Computed values

## Cu4 Mg1 Sn1 (space group #216)
r2SCAN results
unit-cell volume: 341.3 Å³
number of atoms in the cell: 24

## B2 TiOs (space group #221)
PET-MAD (a learned potential that was trained on r2SCAN), at its own relaxed structure and not DFT's results
cell volume V: 29.48 Å³
number of formula units Z: 1

## Hg2 Mg1 Te3 (space group #44)
PBEsol results
cell volume: 409.1 Å³
number of atoms in the cell: 12

## ordered In0.25Ga0.5Al0.25P0.5As0.5 (space group #8)
TM results
volume of the conventional unit cell: 360.4 Å³
number of atoms in the cell: 16

## Cu2InAlSSe3 (space group P1)
PBEsol results
unit-cell volume: 174.0 Å³
number of formula units Z: 1
volume per atom: 21.75 Å³

## Nb3Fe (space group P21/m)
r2SCAN results
volume of the unit cell: 132.4 Å³
number of formula units Z: 2

## Al1 La1 Si2 (space group #164)
PBEsol results
cell volume V: 168.7 Å³
number of atoms in the cell: 8

## Cu1 Ge2 Pd1 Si2 (space group #160)
r2SCAN+rVV10 results
unit cell volume (hexagonal axes): 293.1 Å³
number of formula units Z: 3
volume per atom: 16.29 Å³

## Fe2 Ga3 Mn4 (space group #12)
r2SCAN results
unit-cell volume (18 atoms): 244.4 Å³
volume per atom: 13.58 Å³

## monoclinic cobalt diantimonide (space group #14)
PBEsol results
unit-cell volume: 234.6 Å³
number of atoms in the cell: 12

## K1 Nd2 Ni1 O5 (space group #14)
r2SCAN+U results
cell volume V (18 atoms): 256.3 Å³

## reidite (ZrSiO4) (space group I41/a)
HSE06 results
unit cell volume (Z = 4): 234.5 Å³
volume per atom: 9.773 Å³

## MnO(OH) (manganese oxyhydroxide) (space group #33)
r2SCAN+rVV10 results
volume of the unit cell: 129.9 Å³
number of formula units Z: 4

## rock-salt ZrN (space group Fm-3m)
optB88-vdW results
unit-cell volume: 97.77 Å³
number of atoms in the cell: 8

## 15R-zinc sulfide
PET-MAD-S 1.6 (machine-learned potential) results
unit cell volume (hexagonal axes, 30 atoms): 587.9 Å³

## AcPtP (space group P213)
r2SCAN results
unit-cell volume (Z = 4): 275.5 Å³

## Ba2 Fe1 O3 (space group #71)
CHGNet 0.3.0 (machine-learned potential) results
unit-cell volume: 220.8 Å³
number of atoms in the cell: 12
volume per atom: 18.40 Å³

## Al1 Sc1 Zn2 (space group #123)
OFR2 results
cell volume (Z = 1): 65.01 Å³

## Al1 B3 Mn1 O7 (space group #12)
r2SCAN+U results
unit cell volume: 396.0 Å³
number of formula units Z: 4

## As4S4 (tetraarsenic tetrasulfide) (space group #15)
r2SCAN results
cell volume V (Z = 4): 875.2 Å³

## Mg1 Se1 Te3 Zn3 (space group #38)
PET-OMat-S (machine-learned potential) results
cell volume: 468.7 Å³
number of formula units Z: 2

## Ba3 Bi4 Mg2 (space group #12)
r2SCAN+rVV10 results
cell volume V (Z = 2): 647.5 Å³

## Ag2 Cd1 Ge1 S4 (space group #31)
PBEsol results
conventional cell volume (16 atoms): 356.1 Å³

## Ir2ZnGa (space group Fm-3m)
WC results
unit cell volume (Z = 4): 217.0 Å³
volume per atom: 13.56 Å³